YAs2O4Cl (P4212) by r2SCAN => volume per atom 15.1 Å3/atom
BeMgSb<sub>4</sub>Sn<sub>2</sub> (I-4) by G0W0@r2SCAN (with r2SCAN's spin-orbit coupling added) => calculated minimum direct band gap (G0W0+SOC) 0.74 eV, calculated offset of the smallest direct gap above the band gap in G0W0 with SOC 0.12 eV
rhombohedral ZnTiO<sub>3</sub>(0001) covered by cubic InSb(111)A by r2SCAN+rVV10 => work of interfacial separation 0.82 J m⁻², d<sub>min</sub> (film–substrate) 2.35 Å
LaPdSi (I4<sub>1</sub>md) by PBEsol => lowest ω<sub>opt</sub>(Γ) (< 0 if imaginary) 73.30 cm^-1
RaZr(AsO4)2 (C2/m) by r2SCAN => number of 2p electrons per oxygen atom in filled states 5.0, mean energy of the filled oxygen 2p states measured from the valence band edge -1.94 eV
beta-Si3N4 (P63/m), O on N's site next to Si on N's site by HSE06 (remark: some electrons of O_N–Si_N(-4) may be the host's own; O_N–Si_N(-4) may not be converged; the host may rearrange around O_N(-3); some electrons of O_N(-3) may be the host's own) => complex binding energy for Fermi level at the conduction band minimum (isolated defects minus complex) 0.10 eV
AuGe<sub>2</sub> (Pnnm) by r2SCAN => main component V<sub>zz</sub> of the EFG tensor at Ge 8.23 ×10²¹ V/m², η<sub>Q</sub>(Ge) 0.79, magnitude of C<sub>Q</sub>(Ge) 39.0 MHz, frequency of the uppermost Ge NQR line 6.16 MHz
GeSSe (P2<sub>1</sub>/c), selenium-site vacancy by HSE06 => transition level (2+/0) above E<sub>v</sub> 0.59 eV, transition level (2+/0) below E<sub>c</sub> 2.02 eV, acceptor level (0/−) above E<sub>v</sub> 2.11 eV, acceptor level (0/−) below E<sub>c</sub> 0.50 eV, double acceptor level (−/2−) above E<sub>v</sub> 2.14 eV, double acceptor level (−/2−) below E<sub>c</sub> 0.48 eV
BeRuSi (I4mm) by HSE06 => volume per atom 11.0 Å3/atom
Ba<sub>8</sub>CoNb<sub>6</sub>O<sub>24</sub> (P-3m1) by r2SCAN+U shifted to the HSE06 gap => long-wavelength limit of the optical refractive index n<sub>∞</sub> 2.16, optical permittivity ε<sub>opt</sub> 4.66, index of refraction at 589 nm 2.22, optical birefringence (λ → ∞) 0.070, birefringence Δn at 589 nm 0.076, Abbe number (ν<sub>d</sub>) 24
jervisite (NaO<sub>6</sub>ScSi<sub>2</sub>) by r2SCAN => α<sub>e</sub> 7.82, Fröhlich α (holes) 4.28, polaron binding energy E<sub>p</sub> (holes) 364 meV, polaron-renormalized hole effective mass 6.9 m₀, average ħω_LO 80 meV
AuSbSe (Pmn2<sub>1</sub>) by r2SCAN+rVV10 => Au-5d N(E<sub>F</sub>) per eV per Au atom 0.091, Sb-5s N(E<sub>F</sub>) per eV per Sb atom 0.023, Sb-5p N(E<sub>F</sub>) per eV per Sb atom 0.28, Se-4p N(E<sub>F</sub>) per eV per Se atom 0.12
Al<sub>2</sub>GaNi<sub>5</sub> (I4/mmm) by r2SCAN => nearest-neighbour Ni–Al distance 2.42 Å, nearest-neighbour Ni–Ga distance 2.46 Å, shortest Ni–Ni distance 2.46 Å
AgTiTeO6 (C2/c), at 300 K by r2SCAN => 100 × F<sub>cubic</sub>/F<sub>harmonic</sub> at classical thermal displacements 15, percentage contribution of four-phonon processes to the scattering of heat-carrying phonons 8, Wigner coherence term as a percentage of total κ<sub>L</sub> 4
O<sub>4</sub>UY (I4<sub>1</sub>/amd) by r2SCAN => largest atom-resolved magnetic moment 0.95 μ_B, magnetisation μ<sub>0M</sub> 0.15 T, energy change from FM to the most stable non-FM ordering 5 meV per magnetic atom
CrP (P-6m2) by r2SCAN => ε<sub>1</sub> at 633 nm 13, imaginary relative permittivity (2nk) at 633 nm 20
CsCl-type potassium bromide, for T = 300 K by r2SCAN+rVV10 => lattice thermal conductivity 1.5 W m-1 K-1, lattice thermal conductivity without isotope scattering 1.5 W m-1 K-1, κ<sub>L</sub> at 100 nm grain size 1.3 W m-1 K-1, lattice thermal diffusivity α<sub>L</sub> 1.1 mm²/s, C<sub>V</sub>/V 1.34 MJ/(m³ K), heat-capacity-weighted anharmonic linewidth (% of frequency) 7.3 [experiment: KBr (Fm-3m): thermal conductivity 3.8 W/(m K) (polycrystal, 273 K, pressed at 8000 atm)]
CsCl-type OsZr by r2SCAN => stiffness coefficient c<sub>11</sub> 398 GPa, stiffness coefficient c<sub>12</sub> 130 GPa, stiffness coefficient c<sub>44</sub> 96.9 GPa
olivine GeMn<sub>2</sub>S<sub>4</sub> (010), terminated by a half-occupied layer of Mn over S by r2SCAN => Mn magnetic moment (topmost sites, within atomic spheres) 4.15 μ_B
Cu<sub>3</sub>Mn<sub>4</sub>O<sub>12</sub>Sr (Im-3) by r2SCAN+U => ΔH<sub>f</sub> -1.71 eV atom⁻¹
Ag<sub>3</sub>NaTe<sub>4</sub>Zr (P-43m) by r2SCAN+rVV10 => stiffness coefficient c<sub>11</sub> 47.1 GPa, stiffness coefficient c<sub>12</sub> 24.4 GPa, stiffness coefficient c<sub>44</sub> 3.1 GPa
AsC<sub>2</sub>SiTi<sub>4</sub> (P-6m2) by r2SCAN => modulus of rigidity (G) 116 GPa, E 285 GPa, Poisson's ratio 0.23, density 5.05 g/cm3, bulk modulus under hydrostatic loading 174 GPa, universal anisotropy index A^U 0.26
SrSc5Al3 (P63/mcm) by r2SCAN => magnetisation μ<sub>0M</sub> 0.082 T, spin polarisation P(E<sub>F</sub>) 51 %
Au<sub>2</sub>Sn<sub>2</sub>Sr (P2<sub>1</sub>/m) by r2SCAN => interband imaginary permittivity ε″ at 3 eV 13, interband imaginary permittivity ε″ at 5 eV 5.3
AlSbTi<sub>4</sub> (C2/m) by r2SCAN => stiffness coefficient c<sub>44</sub> 93.1 GPa, stiffness coefficient c<sub>55</sub> 70.6 GPa, stiffness coefficient c<sub>66</sub> 106 GPa, stiffness coefficient c<sub>15</sub> -2.4 GPa, stiffness coefficient c<sub>25</sub> -7.7 GPa, stiffness coefficient c<sub>35</sub> 13.5 GPa
C<sub>15</sub>H<sub>11</sub>Br<sub>2</sub>MnN<sub>3</sub> (C2/c) by r2SCAN+rVV10 => magnitude of C<sub>Q</sub>(Br) 104 MHz, frequency of the uppermost Br NQR line 52.3 MHz
Ag<sub>4</sub>Au<sub>2</sub>Pd (Cmmm) by r2SCAN => unscreened Drude plasma energy 6.72 eV, smallest principal value of unscreened ħω_p 4.93 eV, −ε<sub>1</sub>/ε<sub>2</sub> at 633 nm 1.0, solar-weighted absorptance of an optically thick sample 29 %, T<sub>vis</sub> of a 10 nm film 41 %, energy width ΔE of the hyperbolic window 0.00 eV
Ni<sub>2</sub>O<sub>5</sub>Zn (Pmmn) by r2SCAN+U+rVV10 => layer exfoliation energy 19.9 meV/Å^2, E<sub>exfoliation</sub> 49 meV/atom, exfoliation energy E<sub>exf</sub> with the layer frozen at its bulk geometry 25.0 meV/Å^2, exfoliation energy relative to a lower-energy bulk stacking 46.9 meV/Å^2, monolayer density of states at the Fermi level 0.32 per eV per atom
As<sub>2</sub>Cs<sub>2</sub>SrYb (P-4m2) by r2SCAN+rVV10 => calculated direct band gap 0.09 eV, calculated energy gap including spin-orbit interaction 0.00 eV
SiO2 (Ibam), -1.2% biaxial strain in the (010) plane by PBEsol => lowest ω<sub>opt</sub>(Γ) (< 0 if imaginary) -55.78 cm^-1, average high-frequency dielectric constant 2.450, static refractive index n(0) averaged over directions 1.565 [experiment: unstrained SiO2 (amorphous): electronic permittivity 2.13 (293 K, square of refractive index); unstrained SiO2 (amorphous, vitreous silica): refractive index 1.45]
Ge<sub>2</sub>Sn<sub>2</sub>Sr (11-20) (P-3m1), 9.6 Å thick layer by PET-MAD-S 1.6 (machine-learned potential) => E<sub>surf</sub> 0.49 J m⁻²
Br<sub>8</sub>Na<sub>2</sub>NpSr (P2/m) by r2SCAN+U => ΔH<sub>f</sub> -1.85 eV atom⁻¹